crystal; symmetry; functional; result
Ca5Rh2Sn; I4/mcm; DFT (r2SCAN); "interband ε2 (3 eV) 9.6; interband ε2 (5 eV) 4.2"
Au12Ag5Ba2; R-3m; DFT (r2SCAN); "interband ε2 (3 eV) 6.1; interband ε2 (5 eV) 5.3"
SnPd4Mg5; P4/mmm; DFT (r2SCAN); "interband ε2 (0.5 eV) 89; interband ε2 (0.75 eV) 49; interband ε2 (1 eV) 48; interband ε2 (1.25 eV) 28; interband ε2 (1.5 eV) 16; interband ε2 (2 eV) 11"
PtSrSb; P-6m2; r²SCAN+rVV10; "interband ε2 (3 eV) 9.6; interband ε2 (5 eV) 6.0"